Task: estimate the r2SCAN result for UAuGa (P63/mmc).
Answer: volume of the unit cell (Z = 2) 118.6 Å³